We ran r²SCAN+rVV10 and r²SCAN on the aluminum bismuth arsenide Al<sub>2</sub>BiAs [I-42d] and found that its electron Frohlich coupling is 0.071, its electron polaron binding is 2.8 meV, its hole Frohlich coupling is 0.147, its hole polaron binding is 5.8 meV and its mean longitudinal polar phonon is 39 meV. When orthorhombic ZnCaBaF$_6$ [#74] is calculated with r2SCAN, the electron Frohlich coupling is 5.08, the electron polaron binding is 212 meV, the electron polaron mass is 2.2 m_e, the hole Frohlich coupling is 11.4 and the mean longitudinal polar phonon is 39 meV. We ran r2SCAN on tetragonal HoNaRb$_2$F$_6$ [#87] and found that its electron Frohlich coupling is 5.50 and its mean longitudinal polar phonon is 33 meV. We ran r2SCAN on monoclinic Rb$_2$H$_3$PO$_8$Se [#7] and found that its electron Frohlich coupling is 4.17, its electron polaron binding is 209 meV, its electron polaron mass is 1.8 m_e, its hole Frohlich coupling is 14.8 and its mean longitudinal polar phonon is 47 meV. When GaAlSeS [P3m1] is calculated with r²SCAN+rVV10 and r²SCAN, the electron Frohlich coupling is 0.587, the electron polaron binding is 25 meV, the electron polaron mass is 0.59 m_e, the hole Frohlich coupling is 0.806, the hole polaron binding is 34 meV and the hole polaron mass is 0.71 m_e. We ran r²SCAN+rVV10 and r²SCAN on rhombohedral Ga$_4$CdSb$_4$S [#160] and found that its electron Frohlich coupling is 0.058, its electron polaron binding is 1.7 meV, its electron polaron mass is 0.054 m_e, its hole Frohlich coupling is 0.151, its hole polaron binding is 4.4 meV and its hole polaron mass is 0.40 m_e. When orthorhombic PbTl$_3$Br$_5$ is calculated with r²SCAN+rVV10 and r²SCAN, the electron Frohlich coupling is 3.53, the electron polaron binding is 55 meV, the hole Frohlich coupling is 5.58 and the mean longitudinal polar phonon is 15 meV. We ran r2SCAN on hydroxylborite (Mg$_3$BO$_6$H$_3$) and found that its electron Frohlich coupling is 2.92, its electron polaron binding is 258 meV, its electron polaron mass is 1.5 m_e and its mean longitudinal polar phonon is 85 meV.